First-principles data

Compound	Space group	System	Functional	Remark	Result
Au6In5Bi	R32	+4.5% uniaxial strain along [1-100], other dimensions held	OFR2	-	density of states within about 0.4 eV of the Fermi level 0.396 states/eV per atom
Co5Ge	Cmmm	neutral Co vacancy (site 1 of 3), 36-atom cell	r2SCAN+rVV10	-	density of states within about 0.4 eV of the Fermi level 0.765 states/eV per atom; spin polarisation near the Fermi level -58.20 %; net spin moment of the cell 49.84 μB; largest spin moment on one atom 1.929 μB
Ti2AlC MAX phase	P63/mmc	Ir substituting for Al, 1 in 8	optB88-vdW	-	density of states within about 0.4 eV of the Fermi level 0.542 states/eV per atom
CrTi2ZrN4	P4/mmm	neutral Ti_Zr, 32-atom cell	r2SCAN+rVV10	-	density of states within about 0.4 eV of the Fermi level 0.406 states/eV per atom; spin polarisation near the Fermi level 3.31 %; largest spin moment on one atom 2.669 μB
Y2Pt3AlSi4	P-4m2	neutral Pt-on-Y antisite, 30-atom cell	r2SCAN meta-GGA	-	density of states within about 0.4 eV of the Fermi level 0.291 states/eV per atom
ZrTi4MoN6	P3m1	-	HSE06 hybrid DFT	-	density of states within about 0.4 eV of the Fermi level 0.367 states/eV per atom
V15Co	Cmmm	neutral v_V (site 4 of 7), 32-atom cell	DFT (PBEsol)	-	density of states within about 0.4 eV of the Fermi level 1.410 states/eV per atom
SrPd2Bi	R-3m	-	DFT (PBEsol)	doubtful	density of states within about 0.4 eV of the Fermi level 0.472 states/eV per atom
post-perovskite CaIrO3	-	-	r2SCAN meta-GGA	-	density of states within about 0.4 eV of the Fermi level 0.307 states/eV per atom; spin polarisation near the Fermi level -46.40 %; largest spin moment on one atom 0.616 μB
CaFeCoC2	I-4m2	-	TM	-	density of states within about 0.4 eV of the Fermi level 0.421 states/eV per atom
Hf4SiGe3	Pm	-	AM05	-	density of states within about 0.4 eV of the Fermi level 0.269 states/eV per atom; energy of mixing from HfSi and HfGe in the Pnma structure 5.963 meV/atom
CaLaPdZn2	C2	-	r2SCAN meta-GGA	-	density of states within about 0.4 eV of the Fermi level 0.589 states/eV per atom; highest zone-centre vibration of the computed cell 226.9 cm⁻¹; energy of mixing from Ca2PdZn2 and La2PdZn2 in the Immm structure 13.12 meV/atom
Nb3WO6	R3	-	HSE06 hybrid DFT	-	density of states within about 0.4 eV of the Fermi level 0.465 states/eV per atom
Hf4CoNi3Si4	Pm	-	r2SCAN meta-GGA	-	density of states within about 0.4 eV of the Fermi level 0.512 states/eV per atom
Sn2C9Si5	R3m	-	r2SCAN meta-GGA	doubtful	density of states within about 0.4 eV of the Fermi level 0.122 states/eV per atom
Ti3V2CrC6	C2/m	-	HSE06 hybrid DFT	-	density of states within about 0.4 eV of the Fermi level 0.289 states/eV per atom